formula, space group, method, screening parameter μ [Å⁻¹]
CdZn2S3, "Cmc2_1, orthorhombic", a fit to the RPA's screening (on r²SCAN's bands), 1.26
Ag2BeSiTe4, "I-4, tetragonal", a fit to the RPA's screening (on r²SCAN's bands), 1.19